Computed values

Within r2SCAN+D3(BJ), the (110) face of tetragonal Hf5Zn in #123 (film thickness 8.9 Å) is found to have a calculated band gap of 0.0 eV.
Within DFT (r2SCAN), cubic BaSrAgAu in #216 is found to have a calculated band gap of 0.0 eV.
triclinic Mn2CrSe4 in #1 was studied in hybrid DFT (HSE06), where its calculated band gap equals 0.2 eV.
A two-dimensional (2D) nanosheet of trigonal BSe in #164 (2-layer) was studied in HSEsol (remark: doubtful: the cell may not be fully relaxed), where its calculated band gap equals 3.2 eV.
Within hybrid DFT (HSE06), monoclinic ZnBeGe2N4 in #7 is found to have a calculated band gap of 4.0 eV.
Within GW (G₀W₀@r2SCAN), orthorhombic LuSBr in #59 is found to have a calculated band gap of 4.6 eV.
Within hybrid DFT (HSE06), rhombohedral ErOCl in #166 (remark: 4f levels left out) is found to have a calculated band gap of 5.9 eV.
TiRhP in Pnma was studied in DFT (r2SCAN), where its calculated band gap equals 0.0 eV.
rhombohedral PtRhSe2 in #160 was studied in rev-vdW-DF2, where its calculated band gap equals 0.0 eV.
Within hybrid DFT (HSE06), orthorhombic PdRhO4 in #43 is found to have a calculated band gap of 0.0 eV.
tetragonal Sr2Cu3ZnGe4 in #115 was studied in DFT (r2SCAN), where its calculated band gap equals 0.0 eV.
Within HISS, triclinic C4H6N4O3Se2 in #2 ((100) plane strained biaxially by -2.4%, remaining dimensions unchanged) is found to have a calculated band gap of 4.6 eV.